DFT results

## C6Cs2FeMgN6 [Fm-3m]
r2SCAN meta-GGA results
K_0: 55 GPa

## ordered Cd0.8Zn0.2Te [R3m], Zn_Cd defect, 3a site (0, 0, 0), most favorable growth conditions for the defect
r2SCAN+rVV10 with HSE06 band edges results
defect formation enthalpy with the Fermi energy at midgap: 0.01 eV

## a-La–Al–O (24.4 at.% La, 15.6 at.% Al and 60 at.% O)
r2SCAN+rVV10 results
remark: a learned potential made the glass
mass density: 5.30 g/cm^3

## Sb3Zr5 [P63/mcm]
r2SCAN meta-GGA results
mean Bader atomic volume of zirconium: 18.1 Å³
mean Bader atomic volume of antimony: 30.0 Å³

## Fd-3m ZnGa2O4(100) on P63/mmc CuAlO2(10-10)
r2SCAN+rVV10 results
smallest cross-interface atomic separation: 1.89 Å
interface dipole Δ: 0.53 eV

## Ag2Th [P6/mmm]
r2SCAN meta-GGA results
bandwidth of hyperbolic dispersion: 0.00 eV
average interband contribution to Im(ε) in the 800–2500 nm range: 49

## FePtV [Cmcm]
r2SCAN meta-GGA results
V_zz at the V nucleus: 1.96 ×10²¹ V/m²
η_Q(V): 0.98
magnitude of C_Q(V): 2.46 MHz
highest ν_NQR(V): 0.472 MHz
V_zz at the Fe nucleus: 0.91 ×10²¹ V/m²
η_Q(Fe): 0.58

## BiRuSe [P21/c], at 300 K
r2SCAN meta-GGA results
lattice thermal conductivity κ_L of an individual 100 nm crystallite along the a axis: 5.0 W m-1 K-1
b-axis lattice thermal conductivity of a single 100 nm grain: 5.3 W m-1 K-1
κ_L ∥ c (within one 100 nm grain): 5.2 W m-1 K-1